Calculated properties

crystal & space group & case & method & surface energy [J/m²] \\
\hline
LaSbSe4(001) slab & No. 11 & - & r²SCAN+D4 & 0.34 \\
CaZn7Sn8As16 & I-4 & (213) surface & DFT-r2SCAN & 0.68 \\